Simulation summary

Calculations on NbMoN in P3m1, no. 156 with r2SCAN yield an electronic density of states near the Fermi level (within about 0.2 eV) of 0.619 states/eV per atom, a mean Fermi speed of 5.698 10⁵ m/s, a Voigt–Reuss–Hill shear modulus of 84.03 GPa, a VRH-averaged elastic modulus E of 227.6 GPa, an elastic constant C$_{11}$ of 375.3 GPa and an elastic constant C$_{12}$ of 135.6 GPa.